Compound; Space group; Case; Method; Volume per atom [Å3/atom]
PdNiInSn; P4mm; -1.2% uniaxial strain along [001]; PET-MAD-S 1.6 (machine-learned potential); 17.5
Mg4IrNiIn2 intermetallic; P-6m2, #187; -; HSE12s; 18.8
MgNb4O10 (magnesium niobium oxide); P1, #1; -; r2SCAN; 11.8
In5GaAlP7 (indium gallium aluminum phosphide); R3m, #160; -; PBEsol; 23.9
Cu2ZnGeTeS3; Cm; -; r2SCAN; 20.5
Sr3Al2Si4; C2/m; -; r2SCAN; 24.1
RbCo2Cl6; C2/c; -; r2SCAN+U+rVV10; 28.1
La4H8Br3Cl; Pm, #6; -; HSE06+D3; 18.4
Rb2TiCl5F; I4mm; -; r2SCAN+rVV10; 25.8
NaCa2AcO4; I4/mmm; -; r2SCAN; 15.4
HfNbO4 (hafnium niobium oxide); I41md, #109; -; r2SCAN; 12.3
ZrMoC2 (zirconium molybdenum carbide); R3m, #160; -; r2SCAN; 11.7